Si: silicon with 2 B added and 4 Si removed, in charge state −1, structure 4ef3e0 by PBEsol => energy change from the start -0.20 eV